Within DFT-r2SCAN, dinickel boride (No. 12) is found to have a (ρλ)_max (worst transport axis) of 17.3 ×10⁻¹⁶ Ω m².
In3IrSc3Ge2 (No. 189) was studied in DFT-r2SCAN, where its (ρλ)_max (worst transport axis) equals 35.9 ×10⁻¹⁶ Ω m².
Within r2SCAN+U, SrV2SbO8 (C2/m) is found to have a (ρλ)_max (worst transport axis) of 481 ×10⁻¹⁶ Ω m².
Within DFT-r2SCAN, RhCr2V3 (No. 123) is found to have a (ρλ)_max (worst transport axis) of 14.0 ×10⁻¹⁶ Ω m² and a charge-current spin polarization Pj of 5 %.
In4PtRuSr2 (No. 38) was studied in DFT-r2SCAN, where its (ρλ)_max (worst transport axis) equals 34.1 ×10⁻¹⁶ Ω m².
SnAg6 (No. 166) was studied in DFT-r2SCAN, where its (ρλ)_max (worst transport axis) equals 12.6 ×10⁻¹⁶ Ω m².
Within DFT-r2SCAN, Y6CSe5 (No. 12) is found to have a (ρλ)_max (worst transport axis) of 22.4 ×10⁻¹⁶ Ω m².
CoLaP (No. 109) was studied in DFT-r2SCAN, where its (ρλ)_max (worst transport axis) equals 233 ×10⁻¹⁶ Ω m² and its charge-current spin polarization Pj equals -72 %.
Cu9Mn3La2As7 (No. 174) was studied in DFT-r2SCAN, where its (ρλ)_max (worst transport axis) equals 284 ×10⁻¹⁶ Ω m² and its charge-current spin polarization Pj equals -3 %.
Within DFT-r2SCAN, AlAg2Li2 (No. 12) is found to have a (ρλ)_max (worst transport axis) of 11.9 ×10⁻¹⁶ Ω m².
Within DFT-r2SCAN, VTiC (No. 156) is found to have a (ρλ)_max (worst transport axis) of 17.6 ×10⁻¹⁶ Ω m² and a charge-current spin polarization Pj of -41 %.
Within DFT-r2SCAN, Zr2Sc3Sb3 (No. 193) is found to have a (ρλ)_max (worst transport axis) of 29.2 ×10⁻¹⁶ Ω m².
Within DFT-r2SCAN, MoNiRhPt (I-4m2) is found to have a (ρλ)_max (worst transport axis) of 8.97 ×10⁻¹⁶ Ω m².
Within DFT-r2SCAN, MoPdAu (I4mm) is found to have a (ρλ)_max (worst transport axis) of 10.1 ×10⁻¹⁶ Ω m².
Within DFT-r2SCAN, La2Au3Sn6 (Cmcm) is found to have a (ρλ)_max (worst transport axis) of 34.9 ×10⁻¹⁶ Ω m².
Within DFT-r2SCAN, Cu2Y2Se (No. 166) is found to have a (ρλ)_max (worst transport axis) of 31.3 ×10⁻¹⁶ Ω m².
RhPt2MgO6 (No. 65) was studied in DFT-r2SCAN, where its (ρλ)_max (worst transport axis) equals 123 ×10⁻¹⁶ Ω m² and its charge-current spin polarization Pj equals 14 %.
Cu13Mg3 (No. 99) was studied in DFT-r2SCAN, where its (ρλ)_max (worst transport axis) equals 14.1 ×10⁻¹⁶ Ω m².
Ni2CoSc8 (No. 12) was studied in DFT-r2SCAN, where its (ρλ)_max (worst transport axis) equals 47.2 ×10⁻¹⁶ Ω m² and its charge-current spin polarization Pj equals -13 %.
Sr8InBi5 (I-4) was studied in r2SCAN+rVV10, where its (ρλ)_max (worst transport axis) equals 118 ×10⁻¹⁶ Ω m² and its charge-current spin polarization Pj equals 100 %.
Within DFT-r2SCAN, Pt4Pd4V (No. 139) is found to have a (ρλ)_max (worst transport axis) of 8.80 ×10⁻¹⁶ Ω m².
Within DFT-r2SCAN, TiMn2Na3Se6 (No. 12) is found to have a (ρλ)_max (worst transport axis) of 206 ×10⁻¹⁶ Ω m² and a charge-current spin polarization Pj of 100 %.
Within DFT-r2SCAN, Pd8NiV2 (No. 12) is found to have a (ρλ)_max (worst transport axis) of 18.1 ×10⁻¹⁶ Ω m² and a charge-current spin polarization Pj of -27 %.
Within DFT-r2SCAN, Zr3Hf (No. 44) is found to have a (ρλ)_max (worst transport axis) of 16.1 ×10⁻¹⁶ Ω m².
Within DFT-r2SCAN, InPtBa4 (No. 11) is found to have a (ρλ)_max (worst transport axis) of 44.8 ×10⁻¹⁶ Ω m².
Within DFT-r2SCAN, AlZnIr2Fe2Hf2 (No. 115) is found to have a (ρλ)_max (worst transport axis) of 153 ×10⁻¹⁶ Ω m².
Within DFT-r2SCAN, Sn2CuNi4Y (No. 166) is found to have a (ρλ)_max (worst transport axis) of 23.1 ×10⁻¹⁶ Ω m².
Within DFT-r2SCAN, Ga3Rh4Mn (No. 166) is found to have a (ρλ)_max (worst transport axis) of 25.1 ×10⁻¹⁶ Ω m² and a charge-current spin polarization Pj of 36 %.
Within r2SCAN+rVV10, NiPu2Sb4 (No. 115) is found to have a (ρλ)_max (worst transport axis) of 145 ×10⁻¹⁶ Ω m².
Within DFT-r2SCAN, Bi2NiY (No. 129) is found to have a (ρλ)_max (worst transport axis) of 35.7 ×10⁻¹⁶ Ω m².
Within r2SCAN+rVV10, Cu2HgGeTe2Se2 (Fmm2) is found to have a (ρλ)_max (worst transport axis) of 671 ×10⁻¹⁶ Ω m².
Within DFT-r2SCAN, Hf2RhPt (Cmcm) is found to have a (ρλ)_max (worst transport axis) of 79.6 ×10⁻¹⁶ Ω m².